DFT results

1. GaPSeS<sub>3</sub> (space group P1), at 300 K: r2SCAN lattice thermal conductivity κ<sub>L</sub> 5.7 W/m-K, κ<sub>lat</sub> without phonon-isotope scattering 5.8 W/m-K, lattice thermal conductivity including grain-boundary scattering (100 nm grains) 3.5 W/m-K, lattice component of thermal diffusivity 3.8 mm²/s, volumetric heat capacity at constant volume 1.50 MJ/(m³ K), C<sub>v</sub>-weighted anharmonic phonon linewidth as % of frequency 0.92